First-principles data

compound & symmetry & system & functional & remark & result \\
\hline
Ba3Rh2Ga9 & #71 & - & r2SCAN meta-GGA & - & abs. cross section per particle volume (small sphere in water, 400–700 nm) 18 μm²/μm³; abs. cross section per particle volume (small sphere in water, 700–1350 nm) 5.3 μm²/μm³ \\
LuAu2GaS4 & I-4 & - & PET-OMat-S (machine-learned potential) & - & heat of formation -0.70 eV per atom \\
Fr2RbAmF6 & R-3m & - & r2SCAN meta-GGA & - & valence-band separation Ev1 − Ev2 within the VBM spin channel 0.00 eV \\
K4MnBr6 & #167 & - & r2SCAN+U+rVV10 & - & hole effective mass mh* in the (001) plane 3.7 mₑ; c-axis hole mass mh,c 3.6 mₑ \\
SrLaOsO6 & P-31c & - & r2SCAN meta-GGA & - & Os–O nearest-neighbor distance 1.89 Å; La–O nearest-neighbor distance 2.39 Å; Sr–O nearest-neighbor distance 2.53 Å \\
MnIn2PuO8 & #65 & - & r2SCAN meta-GGA & - & net magnetic moment μ 0.42 μB per atom \\
Nb2NiZn & #123 & - & r2SCAN meta-GGA & - & real permittivity ε′ at 633 nm 1.1; imaginary part of the dielectric function at 633 nm 19 \\
Ca2ThSi8O20 & #97 & v_{O}, Wyckoff position 16k (0.05, 0.25, 0.37), at the defect's most favourable chemical potential limit & r2SCAN with HSE06 band edges & further charges may be stable & charge-state +1 formation energy (EF at the VB maximum) -1.28 eV; charge-state 0 formation energy (EF at the VB maximum) 1.26 eV \\
Ba3PdSb2 & #62 & - & r2SCAN+rVV10 & - & mean Ba Bader volume 30.9 Å³; mean Pd Bader volume 27.3 Å³; mean Sb Bader volume 47.4 Å³ \\
ordered MgTe0.5Se0.5 & #123 & m/n superlattice, m = 3, n = 3 & MS-PBEl & - & heat of formation -1.03 eV per atom \\
Rb3AgGe4 & Pmmn & - & r2SCAN meta-GGA & - & E_hull 0.0 meV atom⁻¹; cohesive energy per atom 2.82 eV per atom; mass density 4.05 g/cm^3 \\
In4NP2As & #156 & - & r2SCAN meta-GGA & - & mass density 5.343 g/cm^3; avg. NN distance rNN 2.425 Å; lattice parameter along the a axis 4.052 Å; cell parameter along the c axis 13.34 Å; average distance from the In site to its first coordination shell 2.487 Å \\